Calculated properties

Compound; Symmetry; Theory; Remark; Result
YHg; No. 221; DFT-r2SCAN; -; volume of the conventional unit cell (Z = 1) 50.88 Å³
HfRuCoGa; F-43m; PET-OMat-S (machine-learned potential); -; "volume of the conventional unit cell 233.1 Å³; number of atoms in the cell 16"
Pd3RuTe6; Cm; MACE-MPA-0 (machine-learned potential); -; volume of the conventional unit cell (Z = 2) 497.8 Å³
Zr3RhNi2Ga3; No. 189; r2SCAN+rVV10; -; "volume of the conventional unit cell 143.1 Å³; number of formula units Z 1; volume per atom 15.90 Å³"
dihafnium silicide; No. 189; SevenNet-0 (machine-learned potential); -; volume of the conventional unit cell (Z = 3) 172.0 Å³
CrB-type yttrium monosilicide; -; optB88-vdW; -; "volume of the conventional unit cell (Z = 4) 173.5 Å³; volume per atom 21.69 Å³"
InGeO3; No. 162; MACE-MPA-0 (machine-learned potential); -; volume of the conventional unit cell (Z = 2) 151.7 Å³
VFe3; No. 221; DFT-PBEsol; doubtful; "volume of the conventional unit cell 42.96 Å³; number of formula units Z 1"